Simulation summary

Cd1 Eu3 O1 (Pm$\bar{3}$m) was studied in r²SCAN, where its volume of the conventional unit cell (Z = 1) equals 128.2 Å³.
Within PET-OMat-S (machine-learned potential), ScAl3N4 (Cm) is found to have a volume of the conventional unit cell of 369.9 Å³ and a number of formula units Z of 4.
Br2 H1 Tl1 (I4/mcm) was studied in SG4, where its volume of the conventional unit cell (Z = 4) equals 433.6 Å³.
Within optB88-vdW, Al2 La1 Si1 Zn1 (Fmm2) is found to have a volume of the conventional unit cell of 392.9 Å³ and a number of atoms in the cell of 20.
Within r²SCAN, C4 Si2 Ti1 V1 (Pm) is found to have a volume of the conventional unit cell (8 atoms) of 90.25 Å³.
Within rVV10, Br1 Co1 I3 Zn1 (P1) is found to have a volume of the conventional unit cell of 210.8 Å³ and a number of formula units Z of 1.
Within r²SCAN+rVV10, BeGa2Se4 (I-4) is found to have a volume of the conventional unit cell of 308.3 Å³ and a number of atoms in the cell of 14.
AgGaAl5 (P4/mmm) was studied in r²SCAN, where its volume of the conventional unit cell (Z = 1) equals 122.5 Å³.
Au1 Ba2 Ca1 Cu2 O7 (Pmmm) was studied in r²SCAN+rVV10, where its volume of the conventional unit cell (13 atoms) equals 176.0 Å³.
Within PBE+D3(BJ), ordered In$_{0.5}$Ga$_{0.5}$S (P$\bar{6}$m2) is found to have a volume of the conventional unit cell of 191.0 Å³, a number of atoms in the cell of 8 and a volume per atom of 23.88 Å³.
Within PBEsol, O6 Sn1 Sr1 Ti2 (P4mm) is found to have a volume of the conventional unit cell of 121.0 Å³ and a number of formula units Z of 1.
N1 Ta1 Ti1 (P4/nmm) was studied in PBEsol, where its volume of the conventional unit cell (Z = 2) equals 74.55 Å³.
Ag1 O6 Sc1 Zr2 (I$\bar{4}$2m) was studied in PET-OMat-S (machine-learned potential), where its volume of the conventional unit cell (20 atoms) equals 257.0 Å³.
hcp Rh (P6$_{3}$/mmc) was studied in PBE, where its volume of the conventional unit cell equals 28.21 Å³ and its number of atoms in the cell equals 2.
Within LDA, MgYZn2Ga (I-4m2) is found to have a volume of the conventional unit cell (10 atoms) of 181.0 Å³.
Within r²SCAN, Cd1 In4 P4 Se1 (R3m) is found to have a volume of the conventional unit cell (hexagonal axes) of 789.6 Å³ and a number of formula units Z of 3.
Within GFN1-xTB (tight binding), zinc-blende BeSe (F-43m) is found to have a volume of the conventional unit cell (8 atoms) of 136.1 Å³.
Within r²SCAN+rVV10, Ag1 Br5 Rb4 (I4) is found to have a volume of the conventional unit cell (Z = 2) of 729.4 Å³ and a volume per atom of 36.47 Å³.
Within r²SCAN, InGa2AlSb4 (Cm) is found to have a volume of the conventional unit cell of 488.5 Å³, a number of atoms in the cell of 16 and a volume per atom of 30.53 Å³.
Li1 O6 Rb1 V2 (C2/c) was studied in r²SCAN, where its volume of the conventional unit cell equals 645.6 Å³ and its number of formula units Z equals 4.
Within r²SCAN, B6 Ba2 O12 Zn1 (P$\bar{1}$) is found to have a volume of the conventional unit cell (Z = 2) of 518.7 Å³.
Au2 Cs1 Sn2 (I4/mmm) was studied in r²SCAN, where its volume of the conventional unit cell (10 atoms) equals 315.9 Å³.
Within vdW-DF-C09, D022 TiAl3 (I4/mmm) is found to have a volume of the conventional unit cell of 126.4 Å³ and a number of atoms in the cell of 8.
Within r²SCAN+rVV10, C$_{10}$H$_{20}$Cl$_{2}$CuN$_{4}$O$_{10}$ (P$\bar{1}$) is found to have a volume of the conventional unit cell (47 atoms) of 428.6 Å³.
Within r²SCAN, Cs3 Pr1 S3 (C2/m) is found to have a volume of the conventional unit cell (Z = 4) of 1204 Å³ and a volume per atom of 43.00 Å³.
Cd2 Ni9 Y1 (P6$_{3}$/mmc) was studied in PBE, where its volume of the conventional unit cell (24 atoms) equals 326.4 Å³.
Nb2 Ru3 Sn2 (R3m) was studied in PBEsol, where its volume of the conventional unit cell (hexagonal axes, 21 atoms) equals 361.4 Å³.
Within r²SCAN, Ag3In2CoO6 (C2/m) is found to have a volume of the conventional unit cell of 321.0 Å³ and a number of formula units Z of 2.
Ag1 Cs1 Na1 Sb1 (P$\bar{3}$m1) was studied in r²SCAN+rVV10, where its volume of the conventional unit cell equals 257.1 Å³ and its number of formula units Z equals 2.
As2 Ca1 (Cmcm) was studied in r²SCAN, where its volume of the conventional unit cell (12 atoms) equals 269.8 Å³.
Within PBE, Ca1 Co3 Ga8 Lu2 (Immm) is found to have a volume of the conventional unit cell of 481.0 Å³ and a number of atoms in the cell of 28.
Within r²SCAN, Lu1 Ni4 (P3$_{1}$12) is found to have a volume of the conventional unit cell (45 atoms) of 587.2 Å³.